Calculations on YbB$_2$O$_4$ (Pbcn, orthorhombic) with r2SCAN (remark: may be too low, without LO-TO splitting) yield a highest phonon frequency of 1503 cm-1.
Calculations on C$_7$H$_9$N (Fdd2, orthorhombic) with r2SCAN+rVV10 (remark: has imaginary modes) yield a highest phonon frequency of 3166 cm-1.
Calculations on LiZnAsO$_4$·H$_2$O (Pna2$_1$, orthorhombic) with r2SCAN yield a highest phonon frequency of 3704 cm-1, a highest longitudinal phonon frequency at gamma of 3704 cm-1, a mean phonon frequency of 649 cm-1, a Debye temperature of the mean phonon frequency of 1245 K, a widest phonon gap of 1952 cm-1 and a zero point energy of 120.7 meV/atom.
Calculations on α-NaVO$_3$ (C2/c, monoclinic) with r2SCAN yield a highest phonon frequency of 1036 cm-1, a highest longitudinal phonon frequency at gamma of 1027 cm-1, a mean phonon frequency of 374 cm-1, a Debye temperature of the mean phonon frequency of 717 K, a widest phonon gap of 112 cm-1 and a zero point energy of 69.5 meV/atom.
With r2SCAN+rVV10, we obtain for Ba2Cu2ZrSe5 (C2/m) (remark: may be too low, without LO-TO splitting) a highest phonon frequency of 227 cm-1.
Calculations on Cu3TaTe2Se2 (Cmm2) with r2SCAN+rVV10 yield a highest phonon frequency of 279 cm-1, a highest longitudinal phonon frequency at gamma of 279 cm-1, a mean phonon frequency of 143 cm-1, a Debye temperature of the mean phonon frequency of 275 K, a widest phonon gap of 31 cm-1 and a zero point energy of 26.6 meV/atom.
With r2SCAN, we obtain for L12 TiIr3 (Pm-3m) a highest phonon frequency of 281 cm-1, a mean phonon frequency of 164 cm-1, a Debye temperature of the mean phonon frequency of 315 K, a widest phonon gap of 0 cm-1, a zero point energy of 30.6 meV/atom and an isochoric specific heat at 298 K of 0.151 J/(g K).
Calculations on ordered Hg$_{0.5}$Zn$_{0.5}$Te (R3m, rhombohedral) with r2SCAN+rVV10 yield a highest phonon frequency of 190 cm-1, a highest longitudinal phonon frequency at gamma of 190 cm-1, a mean phonon frequency of 104 cm-1, a Debye temperature of the mean phonon frequency of 200 K, a widest phonon gap of 0 cm-1 and a zero point energy of 19.3 meV/atom.
With r2SCAN, we obtain for La(CO$_3$)(OH) (P2$_1$2$_1$2$_1$, orthorhombic) a highest phonon frequency of 3629 cm-1, a highest longitudinal phonon frequency at gamma of 3629 cm-1, a mean phonon frequency of 658 cm-1, a Debye temperature of the mean phonon frequency of 1261 K, a widest phonon gap of 2036 cm-1 and a zero point energy of 122.3 meV/atom.
Calculations on ordered Ga$_{0.8}$Al$_{0.2}$Sb (R3m, rhombohedral) with r2SCAN+rVV10 yield a highest phonon frequency of 333 cm-1, a highest longitudinal phonon frequency at gamma of 332 cm-1, a mean phonon frequency of 159 cm-1, a Debye temperature of the mean phonon frequency of 304 K, a widest phonon gap of 72 cm-1 and a zero point energy of 29.5 meV/atom.
With r2SCAN+U, we obtain for La7Mo7O30 (R-3) a highest phonon frequency of 877 cm-1, a mean phonon frequency of 351 cm-1, a Debye temperature of the mean phonon frequency of 673 K, a widest phonon gap of 22 cm-1, a zero point energy of 65.3 meV/atom and an isochoric specific heat at 298 K of 0.397 J/(g K).
With r2SCAN, we obtain for LiEuP$_4$O$_{12}$ (C2/c, monoclinic) a highest phonon frequency of 1332 cm-1, a highest longitudinal phonon frequency at gamma of 1318 cm-1, a mean phonon frequency of 524 cm-1, a Debye temperature of the mean phonon frequency of 1005 K, a widest phonon gap of 108 cm-1 and a zero point energy of 97.4 meV/atom.
Calculations on RbPrS$_2$ (R$\bar{3}$m, rhombohedral) with r2SCAN+rVV10 yield a highest phonon frequency of 286 cm-1, a highest longitudinal phonon frequency at gamma of 286 cm-1, a mean phonon frequency of 152 cm-1, a Debye temperature of the mean phonon frequency of 291 K, a widest phonon gap of 19 cm-1 and a zero point energy of 28.2 meV/atom.
With r2SCAN+rVV10, we obtain for Ba$_2$Cd$_2$O$_2$TeSe (P3m1, trigonal) a highest phonon frequency of 510 cm-1, a mean phonon frequency of 160 cm-1, a Debye temperature of the mean phonon frequency of 307 K, a widest phonon gap of 102 cm-1, a zero point energy of 29.8 meV/atom and an isochoric specific heat at 298 K of 0.252 J/(g K).
Calculations on LaBiO3 (R3c) with r2SCAN yield a highest phonon frequency of 548 cm-1, a highest longitudinal phonon frequency at gamma of 548 cm-1, a mean phonon frequency of 245 cm-1, a Debye temperature of the mean phonon frequency of 470 K, a widest phonon gap of 21 cm-1 and a zero point energy of 45.6 meV/atom.
Calculations on BaSe$_2$O$_5$ (P2$_1$/c, monoclinic) with r2SCAN yield a highest phonon frequency of 875 cm-1, a mean phonon frequency of 322 cm-1, a Debye temperature of the mean phonon frequency of 617 K, a widest phonon gap of 174 cm-1, a zero point energy of 59.9 meV/atom and an isochoric specific heat at 298 K of 0.419 J/(g K).